Simulation summary

1. SnCr3N [#115]: DFT (r2SCAN) ∂Pa/∂T at constant strain at 300 K 3.4 MPa/K, thermal pressure coefficient along the b axis at 300 K 3.4 MPa/K, temperature derivative of thermal pressure in the c direction at 300 K 4.5 MPa/K
2. alpha-magnesium sesquicarbide: DFT (r2SCAN) ∂Pa/∂T at constant strain at 300 K 2.0 MPa/K, thermal pressure coefficient along the b axis at 300 K 2.3 MPa/K, temperature derivative of thermal pressure in the c direction at 300 K 2.1 MPa/K
3. hexagonal Sb2Te [P-3m1]: r²SCAN+rVV10 ∂Pa/∂T at constant strain at 300 K 1.6 MPa/K, thermal pressure coefficient along the b axis at 300 K 1.6 MPa/K, temperature derivative of thermal pressure in the c direction at 300 K 1.3 MPa/K
4. kesterite copper zinc germanium sulfide: DFT (r2SCAN) ∂Pa/∂T at constant strain at 300 K 2.5 MPa/K, thermal pressure coefficient along the b axis at 300 K 2.5 MPa/K, temperature derivative of thermal pressure in the c direction at 300 K 2.3 MPa/K
5. Hf3Te2 [#139]: r²SCAN+rVV10 ∂Pa/∂T at constant strain at 300 K 2.4 MPa/K, thermal pressure coefficient along the b axis at 300 K 2.4 MPa/K, temperature derivative of thermal pressure in the c direction at 300 K 0.90 MPa/K
6. CoMo2B2 [#71]: DFT (r2SCAN) ∂Pa/∂T at constant strain at 300 K 5.5 MPa/K, thermal pressure coefficient along the b axis at 300 K 5.4 MPa/K, temperature derivative of thermal pressure in the c direction at 300 K 5.8 MPa/K